Q: What does r²SCAN give for Hf2ZrNbN4 in I-4m2, #119?
A: The lowest ω_opt(Γ) (< 0 if imaginary) is 86.39 cm-1.

Task: estimate the PBEsol result for CaGe2 in I4/mmm, #139.
Answer: density of states within about 0.2 eV of the Fermi energy 0.489 states/eV per atom and ⟨v_F⟩ 5.914 10⁵ m/s

Q: What does r²SCAN give for TlCd2GaTe4 in Ama2, #40?
A: The crystal density is 6.03 g/cm3, the energy above the convex hull of competing phases is 58 meV atom⁻¹ and the cohesive energy (E_coh) is 2.47 eV per atom.

Task: estimate the SevenNet-0 (machine-learned potential) result for anatase (TiO2).
Answer: Hill shear modulus 48.99 GPa, Hill-averaged Young's modulus 134.6 GPa and ΔE relative to C2/m 8.01 meV atom⁻¹
Experimentally, TiO2 (phase not stated) has a shear modulus of 111 GPa. Experimentally, TiO2 (rutile, P42/mnm) has a Young's modulus of 283 GPa (ceramic).

Task: estimate the r²SCAN result for Ba3Nb5O10 in I4mm, #107.
Answer: V/N 14.3 Å³ per atom

Q: What does r²SCAN give for Sr2In in I4/mmm, #139 (nonmagnetic calculation)?
A: The crystal density is 3.92 g/cm3 and the N(E_F) is 0.728 per eV per atom.

Q: What does r2SCAN+rVV10 give for TaMoSe4 in Pm?
A: The crystal density is 7.72 g/cm3, the energy above the convex hull of competing phases is 13 meV atom⁻¹, the cohesive energy (E_coh) is 5.03 eV per atom and the N(E_F) is 0.45 per eV per atom.

Q: What does r2SCAN+U give for AgFeO2 in Pna21, #33?
A: The crystal density is 5.84 g/cm3 and the energy above the convex hull of competing phases is 83 meV atom⁻¹.
In experiments on AgFeO2 (delafossite, R-3m), the density is 6.39 g/cm³ (single crystal, Berman balance in toluene).

Task: estimate the PET-OMAD-S+D3(BJ) (machine-learned potential) result for GaAl2AsSb2 in I-4m2, #119 (remark: without LO-TO splitting).
Answer: highest-frequency Γ mode without LO–TO splitting 353 cm-1

Q: What does r²SCAN give for NaNO2 in Imm2, #44 (-1% (010) biaxial strain)?
A: The strain energy E_s is 0.721 meV atom⁻¹ and the average in-plane stress (σ_xx + σ_yy)/2 (tensile > 0) is -0.601 GPa.

Task: estimate the PBEsol result for famatinite-type InGa3P4 in I-42m, #121 (remark: doubtful).
Answer: m_e* 0.11 m_e

Task: estimate the PBE result for NaLi3I4 in Pm-3m, #221.
Answer: calculated energy gap 3.97 eV

Q: What does G₀W₀@r2SCAN give for CuCrF6 in R-3 (start: r²SCAN)?
A: The CBM spin splitting (G0W0, r²SCAN starting point) is 2.83 eV and the exchange splitting of the valence band maximum from G₀W₀ on top of r²SCAN is 1.86 eV.

Task: estimate the r²SCAN result for calcite CaCO3.
Answer: m_e* 1.85 m_e

Task: estimate the PBEsol result for β-SrCN2 in R-3m (-1.6% biaxial strain in the (0001) plane) (remark: doubtful).
Answer: average κ_L at 300 K 11.23 W/(m K), lattice thermal conductivity perpendicular to the c axis at 300 K 10.47 W/(m K), κ_L along the c axis at 300 K 12.75 W/(m K) and isotopically pure lattice thermal conductivity κ_pure at 300 K, averaged over x, y and z 11.28 W/(m K)

Q: What does r²SCAN give for SrPt3B2 in P6/mmm?
A: The V/N is 14.5 Å³ per atom.

Q: What does r2SCAN+rVV10 with independent particles and HSE06's gap, where absorption reaches 1 per μm give for Na11Si6As5Te22 in C2, #5 (gap: HSE06, wavelength: 589, thickness: 30) (remark: by direct transitions alone, 0.12 eV above the indirect gap)?
A: The absorption onset (α = 1 μm⁻¹) is 1.83 eV.

Q: What does rSCAN give for VCo6Ge3Si3 in P6mm, #183?
A: The calculated energy gap is 0.00 eV.

Q: What does r2SCAN+rVV10 give for CsLi3S2 in C2/m, #12?
A: The V/N is 21.5 Å³ per atom.

Q: What does Boltzmann equation in PET-MAD (on a structure that the potential relaxed and DFT didn't) give for NaBa2CuO4 in P4/mmm, #123 (temperature: 300)?
A: The MLIP-BTE mean free path Λ_50 at 50% thermal conductivity accumulation at 300 K is 15.9 nm.

Q: What does WC give for cubic BaTiO3 in Pm-3m (+1% biaxial strain in the (001) plane)?
A: The strain energy E_s is 2.741 meV atom⁻¹ and the average in-plane stress (σ_xx + σ_yy)/2 (tensile > 0) is 3.433 GPa.

Task: estimate the r²SCAN result for Li3Sb(BO3)2 in P21/c, #14.
Answer: V/N 10.4 Å³ per atom

Task: estimate the r2SCAN+rVV10 result for PtPb2 in I4/mcm.
Answer: shear elastic modulus 18 GPa and Young's modulus E 49 GPa

Task: estimate the HSE06 result for Mn2Se2O7 in C2, #5.
Answer: calculated minimum direct energy gap 3.13 eV and crystal density 4.07 g/cm3

Task: estimate the r2SCAN+rVV10 result for W3TeSe2S3 in Cm, #8.
Answer: E_exf 20.2 meV/Å²

Task: estimate the PBEsol result for Al3Nb3N8 in Pm, #6 (using the Al3V3N8 cell parameters).
Answer: mean nearest-neighbor separation 1.860 Å and mean Nb-site bond distance (CN = 4) 1.920 Å

Q: What does r2SCAN+rVV10 give for Tl4TiS4 in P21/c?
A: The largest Brillouin scattering figure of merit n⁷p²/ρv is 3515.9 10⁻⁹ m² s/kg, the pressure derivative of the average refractive index (dn/dP) is 97.48 10⁻³ per GPa, the maximum stress-optic coefficient is 49.07 per TPa and the largest longitudinal-mode acousto-optic figure of merit is 404.3 10⁻¹⁵ s³/kg.

Task: estimate the r²SCAN result for Mo3CP in Cmcm, #63.
Answer: net spin moment 0.00 Bohr magnetons per atom

Q: What does LDA give for a sheet of GeSb2Se4 in R3m (1 layer)?
A: The cleavage energy E_cl is 0.34 J m⁻².

Task: estimate the r2SCAN+U result for GdCrO4 in I41/amd.
Answer: calculated minimum direct energy gap 0.61 eV

Task: estimate the PBEsol result for SiS2 in P41212, #92.
Answer: direction-averaged hole mass m_h (harmonic mean) 0.664 m_e, Hill shear modulus 20.99 GPa, Hill-averaged Young's modulus 49.76 GPa, elastic stiffness constant C11 64.37 GPa and elastic stiffness constant C12 6.59 GPa

Q: What does HSE06 give for NiW2O6 in P42/mnm, #136?
A: The calculated minimum direct energy gap is 1.74 eV.